crystal & space group & method & result \\
\hline
In4CSeS & Imma, #74 & DFT-PBEsol & volume of the unit cell (28 atoms) 653.0 Å³ \\
Ca2Pt3Zn & R-3m, #166 & DFT-PBEsol & cell volume (hexagonal axes, 18 atoms) 324.1 Å³ \\
Mn4Fe3Sb3 & R3m, #160 & r2SCAN+rVV10 & cell volume (hexagonal axes) 1041 Å³; number of formula units Z 6 \\
Ca4AsSe2Cl & I4/mmm, #139 & DFT (LDA) & unit cell volume 386.4 Å³; number of formula units Z 2; volume per atom 24.15 Å³ \\
Nb2O2(Se2O5)(SeO3)2 & P1, #1 & r2SCAN+rVV10 & cell volume V 533.5 Å³; number of formula units Z 2; volume per atom 14.04 Å³ \\
ordered Al0.5Ga0.5OCl & Pmm2, #25 & rVV10 & cell volume (6 atoms) 94.57 Å³ \\
KLaTi2O6 & Fm-3m, #225 & DFT-r2SCAN & volume of the unit cell (40 atoms) 475.0 Å³ \\
La2PdIn3 & Pmm2, #25 & DFT-r2SCAN & unit cell volume 162.2 Å³; number of formula units Z 1; volume per atom 27.03 Å³ \\